DFT (PBEsol) gives InBi in P2$_{1}$/m (superlattice, 2/2 stacking) an average distance between Bi and its 6 nearest neighbours of 3.284 Å and an average distance between In and its 6 nearest neighbours of 3.237 Å.